Computed values

| Formula | Space group | Case | Theory | Remark | ΔHf [eV/atom] | experiment |
|---|---|---|---|---|---|---|
| C13H14O2 | P21 | - | r2SCAN+rVV10 | - | -0.2 | - |
| Na2O4W | Fd-3m | - | vdW-DF3-opt2 | - | -2.3 | formation enthalpy -1541.8 kJ/mol (cubic, 298 K) |
| AgCNO | Cm | - | rev-vdW-DF2 | - | 0.3 | - |
| MoTa5 | P-3m1 | - | hybrid DFT (HSE06) | - | -0.1 | - |
| Ba2LaTaO6 | Fm-3m | - | DFT (r2SCAN) | - | -3.4 | - |
| NiO6V2 | C2/m | - | DFT (r2SCAN) | doubtful: it relaxed to a cell whose proportions differ from the given one's by over 8% | -2.2 | - |
| Pb2SSe | I41/amd | - | DFT (r2SCAN) | - | -0.7 | - |
| C2H3ClCuN | Pnma | - | r2SCAN+rVV10 | - | -0.2 | - |
| Cl3Er | C2/m | - | r2SCAN+rVV10 | - | -2.7 | Cl3Er (γ): formation enthalpy -231.8 kcal/mol (298 K) |
| AgInTe4Zn2 | I-4 | - | r2SCAN+rVV10 | - | -0.4 | - |
| CuPZr4 | P4/mcc | - | DFT (r2SCAN) | - | -0.6 | - |
| LiHg2GaS4 | I-42m | - | DFT (r2SCAN) | - | -0.7 | - |
| A15 Mo3Al | Pm-3n | - | revTPSS | - | -0.2 | - |
| CCdFO3Rb | P-6m2 | - | DFT (r2SCAN) | - | -1.9 | - |
| Cl4Ta | C2/m | - | r2SCAN+rVV10 | - | -1.6 | formation enthalpy -705 kJ/mol (monoclinic, 298 K) |
| InMgNb6 | Pm-3 | - | DFT (r2SCAN) | - | 0.1 | - |
| Ga2Zn17 | R-3m | - | DFT (r2SCAN) | - | 0.1 | - |
| LaMn2N3Ni | P4/nmm | - | DFT (r2SCAN) | - | -0.7 | - |
| CoNdSb2 | P4/nmm | - | DFT (r2SCAN) | - | -0.7 | - |
| C14H12BrNO | P21 | - | r2SCAN+rVV10 | - | -0.1 | - |
| PtS2Y4 | Cmcm | - | DFT (r2SCAN) | - | -1.7 | - |
| Nb2O10Sr2TiTl2 | Ccc2 | - | DFT (r2SCAN) | - | -2.8 | - |
| Au2GaHf2In | R3m | superlattice, 2/2 stacking | PET-MAD-S 1.6 (machine-learned potential) | - | -0.5 | - |
| HfN4Ti3 | Pmm2 | - | DFT (r2SCAN) | - | -1.8 | - |
| CuSiSr | P63/mmc | - | DFT-PBEsol | - | -0.4 | - |
| O5TiTl2 | C2/c | - | r2SCAN+rVV10 | - | -1.7 | - |
| B27-BTi | - | - | MACE-MPA-0 (a learned potential that was trained on PBE), at its own relaxed structure and not DFT's | - | -0.8 | formation enthalpy -160 kJ/mol, or -0.829 eV/atom (298 K) |
| InPt2RhY3Zn2 | Amm2 | - | DFT (r2SCAN) | - | -1.0 | - |
| CaLa2O6Zr | R-3 | - | DFT-PBEsol | - | -3.4 | - |
| Ca3Zn3S5Se | P3m1 | - | DFT (r2SCAN) | - | -1.5 | - |
| RhGaS | Pmn21 | - | GAM | - | -0.3 | - |
| Al4GeSnO10 | Amm2 | - | DFT (r2SCAN) | - | -2.7 | - |